Compound & Symmetry & Theory & Result \\
\hline
Al4Zn2Sr & Cmmm, orthorhombic & r²SCAN & interband ε_2 at 0.5 eV 51; interband ε_2 at 0.75 eV 39; interband ε_2 at 1 eV 37; interband ε_2 at 1.25 eV 44; interband ε_2 at 1.5 eV 45; interband ε_2 at 2 eV 28 \\
PtAg3 & R-3m & r²SCAN & interband ε_2 at 0.5 eV 62; interband ε_2 at 0.75 eV 40; interband ε_2 at 1 eV 33; interband ε_2 at 1.25 eV 17; interband ε_2 at 1.5 eV 12; interband ε_2 at 2 eV 8.1 \\
Ni2MgAs & Cmcm, orthorhombic & r²SCAN & interband ε_2 at 3 eV 12; interband ε_2 at 5 eV 6.8 \\
Ca2MgIr3Ga4 & P-4m2 & r²SCAN & interband ε_2 at 3 eV 10; interband ε_2 at 5 eV 4.5 \\
ThPSe & P4/nmm & r²SCAN & interband ε_2 at 3 eV 6.9; interband ε_2 at 5 eV 11 \\
RhMg13 & C2/m, monoclinic & r²SCAN & interband ε_2 at 0.5 eV 79; interband ε_2 at 0.75 eV 77; interband ε_2 at 1 eV 79; interband ε_2 at 1.25 eV 60; interband ε_2 at 1.5 eV 40; interband ε_2 at 2 eV 20 \\
La2PdAu3Si4 & P-4m2 & r²SCAN & interband ε_2 at 3 eV 12; interband ε_2 at 5 eV 7.3 \\
Rh5Y2GeB2 & P4/mbm, tetragonal & r²SCAN & interband ε_2 at 3 eV 14; interband ε_2 at 5 eV 11 \\
InAgBa2 & P2_1/m, monoclinic & r²SCAN & interband ε_2 at 3 eV 7.6; interband ε_2 at 5 eV 3.0 \\
IrCa6Sr2 & Fm-3m, cubic & r²SCAN & interband ε_2 at 3 eV 3.6; interband ε_2 at 5 eV 2.4 \\
pyrite-type Bi2Pt & Pa-3, cubic & r2SCAN+rVV10 & interband ε_2 at 3 eV 14; interband ε_2 at 5 eV 6.6 \\
ZnCu3Y2 & Cm, monoclinic & r²SCAN & interband ε_2 at 0.5 eV 87; interband ε_2 at 0.75 eV 69; interband ε_2 at 1 eV 46; interband ε_2 at 1.25 eV 32; interband ε_2 at 1.5 eV 22; interband ε_2 at 2 eV 13 \\
Rh4CaO8 & R-3m, rhombohedral & r²SCAN & interband ε_2 at 0.5 eV 5.6; interband ε_2 at 0.75 eV 3.5; interband ε_2 at 1 eV 2.7; interband ε_2 at 1.25 eV 2.3; interband ε_2 at 1.5 eV 1.2; interband ε_2 at 2 eV 0.53 \\
In6Au3Ba2 & P-62m, hexagonal & r²SCAN & interband ε_2 at 3 eV 12; interband ε_2 at 5 eV 4.6 \\
InAuY2 & P4/mmm, tetragonal & r²SCAN & interband ε_2 at 3 eV 13; interband ε_2 at 5 eV 5.6 \\
Pt3Na4 & P6/mmm, hexagonal & r²SCAN & interband ε_2 at 3 eV 7.7; interband ε_2 at 5 eV 3.5 \\